compound & symmetry & theory & remark & result \\
\hline
gamma2-Mn5Al8 & R3m & r2SCAN & - & unit cell volume (hexagonal axes, 78 atoms) 1114 Å³; volume per atom 14.28 Å³ \\
PdPtSi2 & P21/m & r2SCAN & - & unit cell volume (8 atoms) 119.5 Å³; volume per atom 14.94 Å³ \\
orthorhombic MnCo & #65 & PBEsol & not the ground state; doubtful & unit cell volume (12 atoms) 125.1 Å³ \\
ilmenite-type ZnSnO3 & R-3 & PBE+D3(BJ) & - & unit cell volume (hexagonal axes) 350.1 Å³; number of formula units Z 6; volume per atom 11.67 Å³ \\
brownmillerite Ca2Fe2O5 & - & RPBE & - & unit cell volume (36 atoms) 469.8 Å³ \\
tetragonal Be4UN4 & #87 & r2SCAN & - & unit cell volume (18 atoms) 152.3 Å³ \\
Pb2SeTe & P4/mmm & LDA & - & unit cell volume 119.5 Å³; number of formula units Z 1 \\
orthorhombic NiBi3 & #62 & r2SCAN+rVV10 & - & unit cell volume 417.8 Å³; number of atoms in the cell 16 \\
trigonal Ni2CuInBi & #156 & SevenNet-0 (machine-learned potential) & - & unit cell volume (5 atoms) 87.03 Å³ \\
rhombohedral Ag2TaNbO6 & #146 & MACE-MPA-0 (machine-learned potential) & - & unit cell volume (hexagonal axes) 380.4 Å³; number of atoms in the cell 30 \\
orthorhombic FeV2Se4 & #65 & r2SCAN & - & unit cell volume (Z = 2) 282.9 Å³ \\
L12 ScPt3 & Pm-3m & AM05 & - & unit cell volume (Z = 1) 61.44 Å³ \\
orthorhombic KRb3Ni2O4 & #38 & SevenNet-l3i5 (machine-learned potential) & - & unit cell volume (20 atoms) 457.2 Å³ \\
monoclinic Gd2PdAl3 & #11 & r2SCAN & - & unit cell volume 252.6 Å³; number of atoms in the cell 12 \\
cubic SrCaAuSb & #216 & PBEsol & - & unit cell volume 436.1 Å³; number of formula units Z 4 \\
tetragonal Ni7InAs2 & #139 & r2SCAN & - & unit cell volume (Z = 2) 259.0 Å³ \\
HfZrO4 & #88 & PBE & - & unit cell volume 273.2 Å³; number of atoms in the cell 24 \\
tetragonal YBiO2I2 & #99 & r2SCAN+rVV10 & - & unit cell volume 145.0 Å³; number of atoms in the cell 6 \\
Cs3Sr2Cl7 & I4/mmm & r2SCAN0 & - & unit cell volume (Z = 2) 909.6 Å³; volume per atom 37.90 Å³ \\
orthorhombic Ni2Pt2AlSi7 & #42 & r2SCAN & - & unit cell volume 696.2 Å³; number of atoms in the cell 48; volume per atom 14.50 Å³ \\
trigonal Zr9Pb2C8 & #164 & r2SCAN & - & unit cell volume (19 atoms) 289.2 Å³; volume per atom 15.22 Å³ \\
tetragonal CeBe2N2 & #139 & r2SCAN & - & unit cell volume (10 atoms) 98.40 Å³ \\
L21 MnRu2Sn & - & HISS & not the ground state & unit cell volume (16 atoms) 239.6 Å³ \\
tetragonal Au4Cu & #139 & PET-OMat-S (machine-learned potential) & - & unit cell volume (Z = 2) 167.2 Å³; volume per atom 16.72 Å³ \\
ZnS2 & P63/mmc & r2SCAN+rVV10 & - & unit cell volume (Z = 2) 122.0 Å³; volume per atom 20.34 Å³ \\
Na2TiWO6 & R3 & PBE & - & unit cell volume (hexagonal axes) 349.8 Å³; number of formula units Z 3 \\
cubic Nb3W & #223 & optB88-vdW & - & unit cell volume (Z = 2) 142.6 Å³ \\
tetragonal HgCl & #139 & PET-OMAD-S+D3(BJ) (machine-learned potential) & - & unit cell volume (8 atoms) 201.1 Å³ \\
monoclinic BaTe2O7 & #13 & r2SCAN & - & unit cell volume 288.2 Å³; number of formula units Z 2; volume per atom 14.41 Å³ \\
tetragonal CaIn2Sn & #123 & r2SCAN & - & unit cell volume (Z = 1) 104.3 Å³ \\
TaNbBi2 & Pmm2 & r2SCAN & - & unit cell volume (8 atoms) 183.4 Å³; volume per atom 22.92 Å³ \\
orthorhombic MnB2 & #59 & optPBE-vdW & - & unit cell volume 47.19 Å³; number of atoms in the cell 6 \\